DFT results

## SrAg4Ge3 (space group P4/mmm)
DFT (PBEsol) results
unit cell volume (Z = 1): 160.7 Å³

## WRuN₂ (tungsten ruthenium nitride) (space group P3m1)
PET-OMat-S (machine-learned potential) results
unit cell volume: 46.16 Å³
number of atoms in the cell: 4

## CuSe3Br (space group Pmna)
PBE0 results
unit cell volume: 536.8 Å³
number of atoms in the cell: 20

## tetrapalladium sulfide (space group P-42₁c)
hybrid DFT (HSE06) results
unit cell volume (10 atoms): 148.2 Å³
volume per atom: 14.82 Å³

## GeSiO₄ (space group P2₁)
DFT (PBEsol) results
unit cell volume: 176.8 Å³
number of formula units Z: 2

## Co7Ir (space group P4/mmm)
DFT (PBEsol) results
unit cell volume: 89.18 Å³
number of atoms in the cell: 8
volume per atom: 11.15 Å³

## YSc₂InN₄ (yttrium scandium indium nitride) (space group Cccm)
DFT (PBEsol) results
unit cell volume: 392.6 Å³
number of atoms in the cell: 32
volume per atom: 12.27 Å³

## rutile-type tungsten dioxide
DFT (PBEsol) results
unit cell volume: 65.58 Å³
number of formula units Z: 2
volume per atom: 10.93 Å³

## intermetallic RhCo₂Ni (space group P3m1)
MACE-MPA-0 (machine-learned potential) results
unit cell volume (Z = 1): 47.97 Å³

## InSb₂Te₄ (space group R-3m)
r²SCAN+rVV10 results
unit cell volume (hexagonal axes, 21 atoms): 669.7 Å³
volume per atom: 31.89 Å³

## NiBa₄SbO₈ (space group Cmmm)
r²SCAN+U results
unit cell volume (Z = 2): 436.5 Å³

## In4AlGaP4As2 (space group Cm)
revPBE+D3(BJ) results
unit cell volume: 583.4 Å³
number of formula units Z: 2